First-principles data

We ran r²SCAN on Sc7CrHf16N16 (space group Fmmm, #69) and found that its total magnetic moment is 0.00 μB per formula unit.

We ran r²SCAN+rVV10 on Eu3Bi2S4F4 (space group I4/mmm, #139) (remark: the magnetic order is undecided) and found that its magnetic moment is 20.35 μB/formula unit.

When FeMnPdNi (space group Pmmm, #47) is calculated with GGA-PBE (remark: another spin order may be lower), the total spin moment is 7.43 μB per formula unit.

When RuBr4 (space group P2/m, #10) is calculated with r²SCAN+rVV10, the magnetic moment per formula unit is 0.00 μB.